Simulation summary

compound & space group & method & result \\
\hline
pyrite-type platinum diphosphide & - & SevenNet-0 (machine-learned potential) & unit cell volume 190.4 Å³; number of atoms in the cell 12 \\
Cd$_4$S$_2$SeTe & No. 160 & Stillinger-Weber (force field) & unit cell volume (hexagonal axes) 662.8 Å³; number of formula units Z 3 \\
DyTm3O6 & Ibca & r2SCAN & unit cell volume (Z = 8) 1138 Å³; volume per atom 14.22 Å³ \\
Cs4Na2Cu4CoAlF24 & P1 & r2SCAN+U & unit cell volume 538.6 Å³; number of formula units Z 1; volume per atom 14.96 Å³ \\
TiRe7 & P2/m & PBEsol & unit cell volume (8 atoms) 117.2 Å³ \\
ScZrZn$_6$ & No. 38 & r2SCAN & unit cell volume 256.5 Å³; number of atoms in the cell 16 \\
Hf$_2$MnIr & No. 63 & r2SCAN & unit cell volume 263.4 Å³; number of formula units Z 4; volume per atom 16.46 Å³ \\
Ga$_2$AlP$_2$As & No. 44 & PET-OMat-S (machine-learned potential) & unit cell volume 261.0 Å³; number of formula units Z 2 \\
ScZrGe$_2$ & No. 38 & PBE & unit cell volume 152.9 Å³; number of formula units Z 2; volume per atom 19.11 Å³ \\
europium(II) carbodiimide & No. 140 & r2SCAN+rVV10 & unit cell volume 210.4 Å³; number of atoms in the cell 16; volume per atom 13.15 Å³ \\
Fr3CuAg2Sb2 & C2/m & PET-MAD-S 1.6 (machine-learned potential) & unit cell volume 607.3 Å³; number of formula units Z 2; volume per atom 37.95 Å³ \\
Eu$_3$AsCl$_3$ & No. 221 & r2SCAN+rVV10 & unit cell volume 206.3 Å³; number of formula units Z 1 \\